Simulation summary

Calculations on NiAs-type magnesium polonide with r2SCAN yield a V/N of 28.9 Å³/atom.
Calculations on SrAl<sub>2</sub>C<sub>2</sub> (P-3m1, #164) with r2SCAN yield an electron DOS mass m<sub>de</sub> of 1.1 m_0, an effective density of states in the conduction band at 300 K of 2.8e+19 per cm³, an energy difference between the first and second conduction bands of 3.04 eV, a m<sub>h</sub>* of 0.80 m_0, a hole density-of-states effective mass of 1.8 m_0 and a 300 K effective density of valence-band states N<sub>V</sub> of 5.9e+19 per cm³.
Calculations on C<sub>5</sub>H<sub>6</sub>N<sub>3</sub>Br (P-1, #2) with r2SCAN+rVV10 yield a Br 4p PDOS per atom integrated over occupied states of 5.0 and a band center ε_4p − E<sub>VBM</sub> of occupied Br states of -2.95 eV.
With r2SCAN, we obtain for Ta5VRh2 (P-4m2) a 11 component of the elastic stiffness tensor in Voigt notation of 469 GPa, a 12 component of the elastic stiffness tensor in Voigt notation of 115 GPa, a 13 component of the elastic stiffness tensor in Voigt notation of 123 GPa, a 33 component of the elastic stiffness tensor in Voigt notation of 459 GPa, a 44 component of the elastic stiffness tensor in Voigt notation of 88.5 GPa and a 66 component of the elastic stiffness tensor in Voigt notation of 86.1 GPa.
With r2SCAN+U+rVV10, we obtain for the calcium manganese chloride CaMnCl6 (C2) a magnetic moment per atom of 0.38 Bohr magnetons per atom.
With r2SCAN, we obtain for BeSiB2O6 (Fdd2) (temperature: 300, grain: 20) a c-axis lattice thermal conductivity at 300 K from the Boltzmann transport equation with r2SCAN of 44.74 W/mK.
Calculations on Ag<sub>2</sub>Zn<sub>4</sub>Al (R-3m, #166) with r2SCAN yield an unscreened free-carrier plasma energy ħω_p of 7.43 eV, a minimum principal-axis bare plasma energy ħω_p,min of 7.00 eV, an energy of the lowest-lying plasmon of 11.25 eV, a localised surface plasmon Q factor (−ε<sub>1</sub>/ε<sub>2</sub>) for 633 nm light of 2.0, a solar absorptivity of the opaque material of 14 % and a daylight transmittance of a 10 nm film of 16 %.
Calculations on Ba<sub>2</sub>ScRhO<sub>6</sub> (Fm-3m, #225) with r2SCAN yield a color coordinate L* of 41, an a* of 24, a colour coordinate b* of 0.00 and a colour coordinate C* (CIELAB) of 24.
With HSE06, we obtain for V3Br7Cl (P3m1) a highest V on-site moment magnitude within atom-centered spheres of 2.46 μB.
With r2SCAN+U, we obtain for Sr<sub>6</sub>Ni<sub>5</sub>O<sub>15</sub> (R32, #155) a paramagnetic Curie temperature θ<sub>p</sub> of -2.8 K.
With PBEsol, we obtain for Ir<sub>3</sub>Co<sub>4</sub>Rh (P4mm, #99) (under 1.5 GPa) an electronic density of states near the Fermi level (within about 0.2 eV) of 1.260 states/eV per atom, a spin polarization near the Fermi level of -13.65 % and a maximum site-projected spin moment of 1.657 μB.
With r2SCAN, we obtain for VAu<sub>8</sub> (I4/mmm, #139) a largest sphere-integrated spin magnetic moment of 2.53 μB.
With r2SCAN+rVV10, we obtain for C<sub>5</sub>H<sub>8</sub>Cl<sub>3</sub>MnNO (P2<sub>1</sub>/c, #14) a ΔE<sub>f</sub> of -0.56 eV per atom.
As measured, Mn3B4 (Immm) has an ordered moment of 2.92 μB (powder, for Mn, Mn at 2(c) site, neutron diffraction). Calculations on Mn<sub>3</sub>B<sub>4</sub> (Immm, #71) with optB88-vdW yield a m<sub>spin</sub>(Mn) of 1.68 μB.
With r2SCAN+rVV10, we obtain for Bi<sub>4</sub>SeS<sub>5</sub>(001) (C2/m, #12) (top layer half a layer of S, then S and Bi) a mean of the two principal surface stresses (tension positive) of 0.0 N/m.
Calculations on PtCdBi (F-43m, #216) with r2SCAN+rVV10 yield a calculated density of 12.35 g/cc, a ΔE vs. competing phases of 9 meV/atom, a crystal binding energy relative to isolated atoms of 3.63 eV per atom and a density of states at the Fermi energy of 0.33 per eV per atom.
Calculations on interstitial Sr (Sr<sub>i</sub>) diffusion in stronadelphite (strontium fluorapatite) (ion charge: 2, path: the easiest) with HSE06 on a learned potential's paths yield an E<sub>m</sub> of 1.35 eV.
Calculations on Cm<sub>3</sub>CoAl<sub>3</sub>Ge<sub>2</sub> (P-62m, #189) with r2SCAN yield a Cm 6d PDOS at E<sub>F</sub> (states/eV/Cm atom) of 0.39, a Cm 5f PDOS at E<sub>F</sub> (states/eV/Cm atom) of 0.035, a partial DOS of Co 3d states at E<sub>F</sub> per eV and Co atom of 0.71, a partial DOS of Al 3p states at E<sub>F</sub> per eV and Al atom of 0.16, a partial DOS of Ge 4s states at E<sub>F</sub> per eV and Ge atom of 0.018 and a partial DOS of Ge 4p states at E<sub>F</sub> per eV and Ge atom of 0.13.
Calculations on Ca<sub>2</sub>Cu<sub>3</sub>AgGa<sub>4</sub> (P-4m2, #115) with r2SCAN yield an ε<sub>1</sub> at 633 nm of -18 and an imaginary part of the dielectric function at 633 nm of 14.
With LDA, we obtain for MnAlB(010) (C2/m, #12) (film 4.4 angstroms in thickness) a magnetic moment per atom of 0.66 Bohr magnetons per atom.
Calculations on pyrite-type ruthenium disulfide with GW (G₀W₀@r2SCAN) yield a QP weight at the VBM of 0.74 and a QP renormalization factor Z<sub>CBM</sub> of 0.79.
With SevenNet-l3i5 (machine-learned potential), we obtain for KAg<sub>2</sub>Cl<sub>3</sub> (Immm, #71) (remark: without LO-TO splitting) a highest-frequency Γ mode without LO–TO splitting of 220 cm^-1.
With r2SCAN+rVV10 with HSE06 band edges, we obtain for S on O's site in ZnC6H2O4N2·2H2O (P-1) (site 2i at 0.34 0.63 0.32) a zero-phonon line for electron capture in charge state +1 of 2.47 eV, a lattice relaxation energy for electron capture by the +1 charge state of 0.86 eV, a mean phonon energy E<sub>ph</sub> for capture of an electron by the +1 charge state of 81 meV, a S (Huang–Rhys, lower bound) for e⁻ capture at q = +1 of 10.6, a classical energy barrier to non-radiative electron capture by the defect in charge state +1 of 0.75 eV and an E<sub>em</sub> (radiative e⁻ capture, initial charge +1) of 1.61 eV.
With r2SCAN, we obtain for sodium hexafluoroplatinate (P321, #150) a m<sub>h</sub>* (ab plane) of 40 m_0 and a hole effective mass along the c axis of 8.9 m_0.